DFT results

CaGeSe$_{2}$(110) surface (Pm)
functional: r2SCAN
specific surface energy: 0.31 J/m^2

Sc$_{4}$PdZnAl$_{2}$ (R$\bar{3}$m)
functional: r2SCAN
imaginary part of the dielectric constant due to interband transitions at 3 eV: 11
imaginary part of the dielectric constant due to interband transitions at 5 eV: 9.0

ZnSn$_{3}$Sb$_{4}$ (R3m)
functional: r2SCAN+rVV10
imaginary part of the dielectric constant due to interband transitions at 3 eV: 18
imaginary part of the dielectric constant due to interband transitions at 5 eV: 8.2

Ba$_{2}$Sb$_{2}$Te$_{5}$(001) surface (P2$_{1}$/c)
functional: r2SCAN
surface ionisation energy: 4.39 eV

vanadium ditelluride (R3m)
functional: r2SCAN+SOC
m$_{orb}$(V) for M ∥ c: -0.012 μ_B

Sr$_{3}$LaMg$_{4}$ (P4/mmm)
functional: r2SCAN
volume-normalized absorption cross section of a small nanosphere in water (400–700 nm): 30 μm²/μm³
volume-normalized absorption cross section of a small nanosphere in water (700–1350 nm): 8.2 μm²/μm³

MgBeSi$_{2}$N$_{4}$ (I$\bar{4}$)
functional: HSE06
theoretical bandgap: 4.59 eV

Zn$_{3}$InAlO$_{6}$ (R3m), hole transport
functional: HSE06+SOC
Seebeck coefficient α for a doping density of 1e+18/cm³ at 600 K: 698 μV/K
Seebeck coefficient α for a doping density of 1e+19/cm³ at 600 K: 500 μV/K
Seebeck coefficient α for a doping density of 1e+20/cm³ at 600 K: 302 μV/K
Seebeck coefficient α for a doping density of 1e+21/cm³ at 600 K: 113 μV/K

La2Pd2O5 (P42/m)
functional: r2SCAN+SOC
remark: The undoped crystal's own electrons and holes change the coefficient by 10 μV/K or more up to 10¹⁸ per cm³ at 900 K, and the second set's often at heavier doping and lower temperature too. Those values hang on the gap, and on giving electrons and holes the same relaxation time. r2SCAN usually makes a gap too narrow. HSE06 gives these bands a gap of 2.84 eV; The holes are so heavy that they may hop rather than move in bands, which the calculation assumes
undoped a-axis Seebeck coefficient at 900 K: -638 μV/K
Seebeck coefficient along c at zero doping and T = 900 K: -637 μV/K

Ti$_{3}$Sn (Cmcm)
functional: r2SCAN
density of states at the Fermi level: 0.71 per eV per atom

K$_{2}$Zr$_{6}$O$_{13}$ (C2/m)
functional: HSE06
theoretical bandgap: 6.10 eV

VTa$_{2}$Mo (P4/mmm)
functional: PET-MAD-S 1.6 (machine-learned potential)
cell volume per atom: 16.4 Å³/atom

L-Mg$_{2}$NF
functional: r2SCAN
√⟨u²⟩ per Cartesian component for Mg at 0 K: 0.050 angstrom
√⟨u²⟩ per Cartesian component for N at 0 K: 0.052 angstrom
√⟨u²⟩ per Cartesian component for F at 0 K: 0.066 angstrom

Sr3Si8P14 (P21/c)
functional: r2SCAN
bulk modulus B: 56 GPa

Mg4In10Ga (I4/m)
functional: r2SCAN
Ga 4p orbital occupancy per atom: 2.2
normalized first moment of the occupied Ga 4p projected density of states about E$_{F}$: -3.95 eV

L11 PdAg(10$\bar{1}$4) surface (R$\bar{3}$m)
functional: r2SCAN
specific surface energy: 1.41 J/m^2

Ti$_{2}$CS MAX phase
functional: r2SCAN
shear modulus μ: 141 GPa
elastic modulus: 338 GPa
Poisson's ratio: 0.20
volumetric mass density: 4.66 g/cm^3
bulk modulus: 189 GPa
universal anisotropy: 0.08
experiment: shear modulus 128 GPa (hexagonal MAX phase, polycrystal, 298 K, sound velocities), Young's modulus 293 GPa (polycrystal, sound velocity), Poisson's ratio 0.16 (211 MAX phase), density 4.644 g/cm³ (Ti4C2S2 type, 298 K, theoretical density), bulk modulus 191 GPa (powder, 298 K, high-pressure XRD)

Mg2CdSe3 (Cc)
functional: r2SCAN+rVV10
E$_{form}$: -1.21 eV/atom

SrAu$_{2}$In$_{6}$ (P4/mmm)
functional: r2SCAN
zz component of the Sr electric-field-gradient tensor in its principal axis system: 3.87 ×10²¹ V/m²
electric field gradient asymmetry η at the strontium nucleus: 0.00
unsigned quadrupole coupling constant (QCC) of Sr: 28.5 MHz
highest NQR transition frequency for Sr: 4.75 MHz

L12 TiPt3 (Pm-3m), Gd substituting for Ti, 1 in 8
functional: HSE06
energy of substitution: -0.33 eV

Pr3Ag4Sn4 (Immm), (100) surface, ending in Pr3Ag4Sn4 over Pr3Ag4Sn4
functional: r2SCAN
directionally averaged tensile surface stress: 1.0 N/m

WCoSi (Pnma)
functional: r2SCAN
remark: metallic, and in good metals electrons carry most of the heat
ratio of bulk modulus to shear modulus: 2.04
compressional wave velocity: 6.12 km/s
shear wave velocity: 3.33 km/s
average sound velocity: 3.71 km/s
θ$_{D}$: 478 K
κ$_{min}$: 1.3 W/(m·K)

Cu$_{2}$CdSiSe$_{2}$S$_{2}$ (C2), N incorporated on the Se sublattice
functional: r2SCAN with HSE06 band edges
remark: further charges may be stable
zero-phonon energy for electron capture at a centre of charge 0: 1.41 eV
E$_{rel}$ (e⁻ capture at q = 0): 0.16 eV
average phonon energy ⟨ħω⟩ for electron trapping at a defect of charge 0: 42 meV
classical barrier for nonradiative electron capture in the 0 charge state: 2.50 eV
photoluminescence peak energy for radiative recombination of a conduction-band electron with the defect in charge state 0: 1.25 eV
luminescence band width at 300 K for capture of an electron by the defect with charge 0: 0.23 eV

Ta2Ir2GaSb (I-42d)
functional: r2SCAN
specific heat c$_{v}$ at 298 K: 0.151 J g⁻¹ K⁻¹